Simulation summary

According to PET-OMat-S (machine-learned potential), Ti in P6/mmm has a conventional cell volume (3 atoms) of 51.43 Å³ and a volume per atom of 17.14 Å³.
At the PBE+D3(BJ) level, SnTe5 in No. 63 shows a conventional cell volume (Z = 4) of 764.7 Å³.
At the DFT-HSE06 level, In3AlNAs3 in No. 8 shows a conventional cell volume (16 atoms) of 366.4 Å³.
According to r²SCAN+U, Co2O(PO4) in No. 141 has a conventional cell volume (32 atoms) of 347.2 Å³ and a volume per atom of 10.85 Å³.
At the SevenNet-0 (machine-learned potential) level, PbAl2ZrO6 in No. 123 shows a conventional cell volume of 105.3 Å³, a number of atoms in the cell of 10 and a volume per atom of 10.53 Å³.
At the r²SCAN0 level, GdPd in No. 63 shows a conventional cell volume (Z = 4) of 183.8 Å³.
At the DFT-PBEsol level, HgZn4STe4 in Cm shows a conventional cell volume of 547.9 Å³ and a number of atoms in the cell of 20.
According to DFT-r2SCAN, MnNi4Al3 in No. 229 has a conventional cell volume of 189.9 Å³ and a number of formula units Z of 2.
At the PET-MAD-S 1.6 (machine-learned potential) level, In2SeS in No. 123 shows a conventional cell volume of 95.50 Å³, a number of atoms in the cell of 4 and a volume per atom of 23.87 Å³.
According to r²SCANh, SrMg2Al2N4 in Cm has a conventional cell volume of 220.1 Å³ and a number of formula units Z of 2.
According to DFT-r2SCAN, B3Al2P3As2 in Imm2 has a conventional cell volume of 315.2 Å³ and a number of atoms in the cell of 20.
According to DFT-r2SCAN, Nd2Si2O7 (neodymium disilicate) in No. 14 has a conventional cell volume of 546.5 Å³ and a number of formula units Z of 4.
At the DFT (LDA) level, Pb3Sn2Se2Te3 in No. 12 shows a conventional cell volume of 587.1 Å³, a number of formula units Z of 2 and a volume per atom of 29.36 Å³.
According to DFT-r2SCAN, Mo12Ge3Si in No. 47 has a conventional cell volume of 238.4 Å³, a number of formula units Z of 1 and a volume per atom of 14.90 Å³.
At the DFT-PBEsol level, TiHfC2 in P63mc shows a conventional cell volume (8 atoms) of 101.2 Å³.
According to PET-OMAD-S (machine-learned potential), GaAl3As2Sb2 in No. 8 has a conventional cell volume (16 atoms) of 412.5 Å³.
At the MACE-MPA-0 (machine-learned potential) level, L12-ordered Fe3Pt shows a conventional cell volume (4 atoms) of 52.34 Å³ and a volume per atom of 13.09 Å³.
At the r²SCAN+rVV10 level, Na2LiBiCl6 in No. 146 shows a conventional cell volume (hexagonal axes) of 736.5 Å³, a number of atoms in the cell of 30 and a volume per atom of 24.55 Å³.
At the HISS level, Ta2Pd2AlIn in P-4m2 shows a conventional cell volume of 112.2 Å³ and a number of formula units Z of 1.
According to r²SCAN+rVV10, K4Ba2GeSb4 in Cc has a conventional cell volume of 1730 Å³ and a number of atoms in the cell of 44.
According to DFT-r2SCAN, InAl4N2P3 in No. 119 has a conventional cell volume of 330.7 Å³ and a number of atoms in the cell of 20.
At the DFT-PBEsol level, rock-salt magnesium selenide shows a conventional cell volume of 161.7 Å³ and a number of formula units Z of 4.
At the PET-MAD-S 1.6+D3(BJ) (machine-learned potential) level, Sc3InAl4N8 in No. 166 shows a conventional cell volume (hexagonal axes) of 469.2 Å³ and a number of formula units Z of 3.
At the r²SCAN+rVV10 level, In2Ta3Cl9 in No. 12 shows a conventional cell volume (56 atoms) of 1385 Å³ and a volume per atom of 24.73 Å³.
According to DFT-r2SCAN, Hg2SnGeP4 in No. 82 has a conventional cell volume of 382.3 Å³ and a number of formula units Z of 2.
At the DFT-PBEsol level, WMoIrAg in No. 25 shows a conventional cell volume of 60.37 Å³ and a number of formula units Z of 1.
At the DFT (LDA) level, B2NSb in P3m1 shows a conventional cell volume (4 atoms) of 46.03 Å³ and a volume per atom of 11.51 Å³.
At the BEEF-vdW level, MgSnSe2 in No. 166 shows a conventional cell volume (hexagonal axes) of 302.1 Å³, a number of formula units Z of 3 and a volume per atom of 25.17 Å³.
According to SevenNet-0 (machine-learned potential), InGa3P2Sb2 in No. 8 has a conventional cell volume of 422.5 Å³, a number of formula units Z of 2 and a volume per atom of 26.41 Å³.
According to r²SCAN+U, CsBaMoF6 in No. 74 has a conventional cell volume (36 atoms) of 728.6 Å³ and a volume per atom of 20.24 Å³.
At the SevenNet-0 (machine-learned potential) level, LiNi2Si in Fm-3m shows a conventional cell volume of 169.6 Å³ and a number of atoms in the cell of 16.
According to r²SCAN+rVV10, orthorhombic NiGe in Pnma has a conventional cell volume (Z = 4) of 105.2 Å³.